Q: What does r2SCAN meta-GGA give for InAu₆Y₂ (space group C2/m)?
A: The energy above the convex hull is 61 meV per atom, the cohesive energy is 4.12 eV per atom, the density of states at the Fermi level is 0.34 per eV per atom, the Sommerfeld constant without mass enhancement is 7.29 mJ/(mol K²), the mass per unit volume is 13.36 g/cm^3 and the E_form (SOC) is -0.656 eV per atom.

Experiment gives MnAl3 (phase not stated) a density of 3.896 g/cm³ (X-ray).
Q: What does r2SCAN meta-GGA give for MnAl3 (space group I4/mmm)?
A: The energy above the convex hull is 28 meV per atom, the cohesive energy is 3.70 eV per atom, the density of states at the Fermi level is 0.33 per eV per atom, the Sommerfeld constant without mass enhancement is 3.08 mJ/(mol K²) and the mass per unit volume is 3.85 g/cm^3.

Task: estimate the r2SCAN+rVV10 result for CrBaKS₄ (space group P2₁/m).
Answer: energy above the convex hull 95 meV per atom, cohesive energy 4.11 eV per atom, density of states at the Fermi level 0.36 per eV per atom, Sommerfeld constant without mass enhancement 5.88 mJ/(mol K²) and mass per unit volume 3.20 g/cm^3

Q: What does r2SCAN meta-GGA give for Al₃Ag₆Sr₂ (space group R-3c)?
A: The energy above the convex hull is 0.0 meV per atom, the cohesive energy is 3.16 eV per atom, the density of states at the Fermi level is 0.34 per eV per atom, the Sommerfeld constant without mass enhancement is 8.7 mJ/(mol K²) and the mass per unit volume is 6.44 g/cm^3.